[r²SCAN] BaMnN3Ta (No. 33): cell volume V (24 atoms) = 387.8 Å³
[r²SCAN] AlO3Sc (No. 194): cell volume = 103.5 Å³, number of atoms in the cell = 10
[PBE] FeSb2Sc6 (No. 189): volume of the unit cell = 198.0 Å³, number of atoms in the cell = 9
[r²SCAN] Cr3Mo3P4Zr (No. 187) (remark: doubtful): conventional cell volume = 160.6 Å³, number of atoms in the cell = 11
[PBE+D3] Pb (Fm-3m): volume of the unit cell = 122.0 Å³, number of atoms in the cell = 4
[PBEsol] Nb (No. 225): cell volume V = 72.34 Å³, number of atoms in the cell = 4, volume per atom = 18.08 Å³
[HSE06+D3] In4Sb4Se3S (Cm): unit cell volume = 798.9 Å³, number of formula units Z = 2, volume per atom = 33.29 Å³
[r²SCAN] cuprite-type Ag2O: unit cell volume = 107.6 Å³, number of formula units Z = 2, volume per atom = 17.94 Å³
[r2SCAN0] MnNb2O6 (Pbcn): conventional cell volume = 418.3 Å³, number of formula units Z = 4
[r²SCAN] Ba2CeH3O6Ti3 (No. 194): cell volume V = 384.6 Å³, number of formula units Z = 2
[r2SCAN+rVV10] HgLa3O (No. 74): volume of the unit cell (Z = 4) = 509.0 Å³
[HSE06+D3] C9H10P2 (P21): unit cell volume = 477.9 Å³, number of formula units Z = 2
[r²SCAN] Mg2P2Sr (No. 164): unit cell volume = 116.1 Å³, number of formula units Z = 1
[GFN1-xTB (tight binding)] CGe8Si (No. 8): conventional cell volume (Z = 2) = 436.7 Å³
[rSCAN] rhombohedral GeTe: volume of the conventional unit cell (hexagonal axes, 6 atoms) = 167.3 Å³, volume per atom = 27.89 Å³
[BEEF-vdW] As4Be2GeSi (No. 82): volume of the unit cell = 320.4 Å³, number of formula units Z = 2